Simulation summary

We ran r²SCAN on ZrPtAuIn (space group F-43m) and found that its Zr 4d orbital occupancy per atom is 3.0, its band center ε_4d − EF of occupied Zr states is -2.90 eV, its Pt 5d orbital occupancy per atom is 9.0, its band center ε_5d − EF of occupied Pt states is -3.39 eV, its Au 5d orbital occupancy per atom is 9.6 and its band center ε_5d − EF of occupied Au states is -5.29 eV.